Simulation summary

Hg3Re2O8 [#2] was studied in r²SCAN+rVV10, where its cell volume (13 atoms) equals 232.4 Å³.
Sc2ThN3 [#164] was studied in r2SCAN meta-GGA, where its cell volume equals 79.86 Å³ and its number of formula units Z equals 1.